[PBEsol] TiW₃Al₂C₂ (titanium tungsten aluminum carbide) (P3m1): cell volume V (Z = 1) = 104.9 Å³
[r2SCAN] Pd₂Pt₄Au₃ intermetallic (Immm): cell volume V (Z = 2) = 286.4 Å³
[r2SCAN+rVV10] Hf1 O1 S1 (P2₁3): cell volume V (12 atoms) = 181.7 Å³
[optB88-vdW] 1T-SnSe₂: cell volume V (Z = 1) = 80.37 Å³